Lu2NCl3 [C2/m, No. 12] by r2SCAN+rVV10 -> effective mass of electrons along the crystallographic b axis 0.77 m0, effective mass of electrons at an angle of 13° to the crystallographic a axis 1.4 m0, effective mass of electrons at an angle of 13° to the normal of the ab plane 4.7 m0
Ni2Mn3WP6O24 [P1, No. 1] by HSE06 hybrid DFT -> max. abs. magnetic moment per Mn atom (within atomic spheres) 4.16 μ_B, max. abs. magnetic moment per Ni atom (within atomic spheres) 1.76 μ_B
ZrHfSi [P-62m, No. 189] by r2SCAN meta-GGA -> worst-axis ρ0λ 65.6 ×10⁻¹⁶ Ω m²
In3PdNi2Y3 [P-62m, No. 189] by r2SCAN meta-GGA -> ε2 at 0.5 eV excluding the intraband (Drude) term 31, ε2 at 0.75 eV excluding the intraband (Drude) term 33, ε2 at 1 eV excluding the intraband (Drude) term 31, ε2 at 1.25 eV excluding the intraband (Drude) term 21, ε2 at 1.5 eV excluding the intraband (Drude) term 16, ε2 at 2 eV excluding the intraband (Drude) term 17
BaMgAgGa2 [Imm2] by r2SCAN meta-GGA -> optical dielectric constant (real part, 633 nm) 6.6, ε″(633 nm) 27
AlZn2AgO4 [I-42m, No. 121] by HSE06 hybrid DFT -> calculated minimum vertical band gap 2.414 eV
PuLaKBr6 [P-31c, No. 163] by r2SCAN+U -> formation energy relative to the convex hull 25 meV per atom, ρ 4.16 g/cm3
CdNiYSi2 [I-4m2, No. 119] by r2SCAN meta-GGA (remark: without LO-TO splitting) -> highest-frequency Γ mode without LO–TO splitting 470 cm⁻¹